{"formula": "Mg2FeGaAl2O8", "sg": "P222_1", "xc": "r2SCAN+U", "density [g/cm³]": 4.22, "energy relative to competing phases [meV per atom]": 30}
{"formula": "amorphous Al74Y15Ti11 oxide", "xc": "r2SCAN+rVV10", "remark": "a learned potential made the glass", "density [g/cm³]": 3.68}
{"formula": "Ba4IrPd", "sg": "C2/c", "xc": "r2SCAN+rVV10", "density [g/cm³]": 5.61}
{"formula": "Lu2O3", "sg": "C2/m", "xc": "r2SCAN meta-GGA", "density [g/cm³]": 10.21, "nearest-neighbor distance averaged over all atoms [Å]": 2.176, "cell parameter a [Å]": 12.83, "cell parameter along the b axis [Å]": 3.395, "c [Å]": 6.657, "conventional unit-cell parameter β [degrees]": 116.8, "experimental value": "Lu2O3 (phase not stated): density 9.42 g/cm³ (cubic)"}
{"formula": "layered LiCoO2", "sg": "R-3m", "xc": "r2SCAN+U", "density [g/cm³]": 5.10, "energy relative to competing phases [meV per atom]": -58, "experimental value": "density 5.1 g/cm³"}
{"formula": "CsNaAuBi", "sg": "Ama2", "xc": "r2SCAN meta-GGA", "density [g/cm³]": 5.969, "nearest-neighbor distance averaged over all atoms [Å]": 3.053, "cell parameter a [Å]": 6.290, "cell parameter along the b axis [Å]": 7.756, "c [Å]": 12.81, "average nearest-neighbor distance at the 2-coordinate Na site [Å]": 3.057}
{"formula": "hcp Dy", "xc": "r2SCAN meta-GGA", "density [g/cm³]": 8.36, "total density of states (TDOS) at E_F [per eV per atom]": 0.87, "experimental value": "density 8.53 g/cm³ (hexagonal, 293 K)"}
{"formula": "Y2AgCuO4", "sg": "C2/m", "xc": "r2SCAN meta-GGA", "density [g/cm³]": 5.41, "energy relative to competing phases [meV per atom]": 75, "E_coh per atom [eV per atom]": 5.83}
{"formula": "CuCr2WO8", "sg": "Cmmm", "xc": "r2SCAN+U", "density [g/cm³]": 6.55}
{"formula": "Ru3Pd", "sg": "P-3m1", "xc": "r2SCAN meta-GGA", "density [g/cm³]": 12.29, "energy relative to competing phases [meV per atom]": 7, "E_coh per atom [eV per atom]": 5.74, "total density of states (TDOS) at E_F [per eV per atom]": 0.93}
{"formula": "amorphous Zr58Al42 oxide", "xc": "r2SCAN+rVV10", "remark": "a learned potential made the glass", "density [g/cm³]": 4.63}
{"formula": "CuIrO3", "sg": "P-1", "xc": "r2SCAN meta-GGA", "density [g/cm³]": 9.64, "energy relative to competing phases [meV per atom]": 61, "E_coh per atom [eV per atom]": 4.73, "total density of states (TDOS) at E_F [per eV per atom]": 0.35}
{"formula": "TiWN3", "sg": "C2/m", "xc": "r2SCAN meta-GGA", "density [g/cm³]": 9.12, "E_coh per atom [eV per atom]": 6.41, "total density of states (TDOS) at E_F [per eV per atom]": 0.17}
{"formula": "MoW3Se12", "sg": "R-3", "xc": "r2SCAN meta-GGA", "density [g/cm³]": 7.433, "nearest-neighbor distance averaged over all atoms [Å]": 2.479, "cell parameter a [Å]": 12.63, "c [Å]": 7.740, "average distance between W and its 6 nearest neighbours [Å]": 2.482, "average distance between Mo and its 6 nearest neighbours [Å]": 2.488}
{"formula": "ZnGaPO", "sg": "Pca2_1", "xc": "r2SCAN meta-GGA", "density [g/cm³]": 4.839, "nearest-neighbor distance averaged over all atoms [Å]": 2.060, "cell parameter a [Å]": 6.087, "cell parameter along the b axis [Å]": 7.009, "c [Å]": 5.859, "average nearest-neighbor distance at the 4-coordinate P site [Å]": 2.319}
{"formula": "melt-quenched amorphous Te-Se-Ge (26 at.% Se and 8 at.% Ge, balance Te)", "xc": "r2SCAN+rVV10", "remark": "a learned potential made the glass", "density [g/cm³]": 5.336, "Young's modulus E [GPa]": 17.811, "⟨CN⟩": 2.310, "mean bond distance [Å]": 2.669, "ΔE_f [eV per atom]": 0.053}
{"formula": "Cu2RhTiO6", "sg": "R-3m", "xc": "r2SCAN meta-GGA", "density [g/cm³]": 6.10, "energy relative to competing phases [meV per atom]": 210, "E_coh per atom [eV per atom]": 4.88, "total density of states (TDOS) at E_F [per eV per atom]": 0.18}
{"formula": "Ti6Al2O", "sg": "Fm-3m", "xc": "r2SCAN meta-GGA", "density [g/cm³]": 4.40, "energy relative to competing phases [meV per atom]": 17, "E_coh per atom [eV per atom]": 5.14}
{"formula": "Cs3Au3P2", "sg": "R-3m", "xc": "r2SCAN+rVV10", "density [g/cm³]": 6.99, "energy relative to competing phases [meV per atom]": -64, "E_coh per atom [eV per atom]": 3.21}
{"formula": "melt-quenched amorphous IGTO (Sn:Ga:In = 38:32:30)", "xc": "r2SCAN+rVV10", "remark": "a learned potential made the glass", "density [g/cm³]": 6.308, "Young's modulus E [GPa]": 116.541, "average cation coordination number": 5.432, "mean bond distance [Å]": 2.049, "ΔE_f [eV per atom]": -1.840}
{"formula": "amorphous Si11Se89", "xc": "r2SCAN+rVV10", "remark": "a learned potential made the glass", "density [g/cm³]": 3.950, "Young's modulus E [GPa]": 11.928, "⟨CN⟩": 2.217, "mean bond distance [Å]": 2.335, "ΔE_f [eV per atom]": -0.072}
{"formula": "LiInO2", "sg": "R-3m", "xc": "r2SCAN+rVV10", "density [g/cm³]": 5.93, "E_coh per atom [eV per atom]": 4.47}
{"formula": "a-Fe-Co-Ta-B (18 at.% Co, 18 at.% Ta and 10 at.% B, balance Fe)", "xc": "r2SCAN meta-GGA", "remark": "a learned potential made the glass", "density [g/cm³]": 10.2}
{"formula": "ZrO2", "sg": "Pbcn", "case": "no spin", "xc": "r2SCAN+U", "density [g/cm³]": 5.48, "experimental value": "ZrO2 (α, monoclinic, P21/c): density 5.68 g/cm³ (293 K)"}
{"formula": "CaGa5", "sg": "P6/mmm", "xc": "r2SCAN+rVV10", "density [g/cm³]": 5.45, "energy relative to competing phases [meV per atom]": 182, "E_coh per atom [eV per atom]": 3.07, "total density of states (TDOS) at E_F [per eV per atom]": 0.36}
{"formula": "Zr4N2AsSb", "sg": "P-6m2", "xc": "r2SCAN meta-GGA", "density [g/cm³]": 7.348, "nearest-neighbor distance averaged over all atoms [Å]": 2.454, "cell parameter a [Å]": 3.470, "c [Å]": 12.78, "average nearest-neighbor distance at the 3-coordinate Zr site [Å]": 2.324}
{"formula": "Ba4Sr4Ca3", "sg": "C2/m", "xc": "r2SCAN meta-GGA", "density [g/cm³]": 2.74}
{"formula": "Ba2Ga7Sn", "sg": "P4mm", "xc": "r2SCAN+rVV10", "density [g/cm³]": 6.29, "energy relative to competing phases [meV per atom]": 11, "E_coh per atom [eV per atom]": 3.42, "total density of states (TDOS) at E_F [per eV per atom]": 0.26}
{"formula": "CaCu2Al", "sg": "R-3m", "xc": "r2SCAN meta-GGA", "density [g/cm³]": 4.19, "energy relative to competing phases [meV per atom]": -9, "E_coh per atom [eV per atom]": 3.65, "total density of states (TDOS) at E_F [per eV per atom]": 0.39}
{"formula": "CuZn2AlS4", "sg": "I-4", "xc": "r2SCAN meta-GGA", "density [g/cm³]": 3.83, "energy relative to competing phases [meV per atom]": 3, "E_coh per atom [eV per atom]": 3.75}
{"formula": "Nb4SiSb4", "sg": "I4/m", "xc": "DFT-LDA", "density [g/cm³]": 8.33, "energy relative to competing phases [meV per atom]": 198, "total density of states (TDOS) at E_F [per eV per atom]": 0.72}
{"formula": "Fe3Al8", "sg": "C2/c", "xc": "r2SCAN meta-GGA", "density [g/cm³]": 4.29, "energy relative to competing phases [meV per atom]": 12, "E_coh per atom [eV per atom]": 4.12, "total density of states (TDOS) at E_F [per eV per atom]": 0.24}